Computed values

Compound  Space group  Case  Functional  Remark  Result
Pd12Au6Sb  R-3  -  r2SCAN  -  palladium 4d density of states at the Fermi energy per eV per palladium atom 0.68; gold 5d density of states at the Fermi energy per eV per gold atom 0.14; antimony 5s density of states at the Fermi energy per eV per antimony atom 0.14; antimony 5p density of states at the Fermi energy per eV per antimony atom 0.39
BaAgPS4  I-4  -  r2SCAN and r2SCAN+rVV10  has imaginary modes  ε_∞ 4.60; index of refraction 2.14; optical anisotropy Δn 0.213; sub-bandgap reflectance 0.133; electronic part of the polarisability (α_el) 25.6 Å³ per formula unit; highest polar LO phonon frequency 564 cm-1
Ti4C3N  Pm-3m  dilute Al solute  r2SCAN  it replaces Ti; with a chemical potential of -2.0 eV for the replaced atom  solution energy relative to the elemental solute 0.58 eV
SrIn4  Cmcm  -  r2SCAN  -  maximum ρλ over the transport axes 18.5 ×10⁻¹⁶ Ω m²
hexagonal boron nitride  -  Mn(B)  HSE06  -  ZPL position for hole capture by a center of charge -1 3.30 eV; reorganisation energy λ for hole capture by a centre of charge -1 0.47 eV; average phonon energy for hole capture in charge state -1 119 meV; lower bound on the Huang–Rhys factor S for hole capture in charge state -1 4.0; classical energy barrier for hole capture by multiphonon emission at charge -1 4.20 eV; photoluminescence peak energy for radiative recombination of a valence-band hole with the defect in charge state -1 2.82 eV
Re2P  Pnma  -  revTPSS  -  aggregate shear modulus 206 GPa; polycrystalline Young's modulus E 512 GPa; ν_iso 0.243; c11 692 GPa; c12 223 GPa; c13 212 GPa
Ca4CuNi  C2/c  -  r2SCAN  -  volume per atom 28.2 Å3/atom
Cu2Mg2P4Sr3  P-3m1  -  r2SCAN  -  electron Fröhlich parameter α_e 0.797; conduction-band polaron binding energy 27 meV; electron polaron effective mass 0.74 m_0; dimensionless Fröhlich hole–phonon coupling constant 0.650; binding energy E_pol of a hole polaron 22 meV; polaron-renormalized hole effective mass 0.41 m_0
FSSm  P4/nmm  n-type carriers  r2SCAN + SOC  -  thermopower at 900 K for a doping level of 1e+18 cm⁻³ -531 uV/K; thermopower at 900 K for a doping level of 1e+19 cm⁻³ -334 uV/K; thermopower at 900 K for a doping level of 1e+20 cm⁻³ -152 uV/K
Ag3AuLa  I4mm  -  r2SCAN  -  first-neighbor distance r(Ag–Au) 2.76 Å; Ag–Ag nearest-neighbor distance 2.78 Å; first-neighbor distance r(La–Au) 3.15 Å
barium iodide  P-62m  at a temperature of 300 K  r2SCAN+rVV10  -  median free path ℓ of the phonons that carry heat 3.0 nm; v_median of heat-carrying phonons 1.2 km/s; median τ_ph (heat carriers) 2.4 ps
Lu2Zr2O7  Amm2  -  r2SCAN  -  incompressibility 196 GPa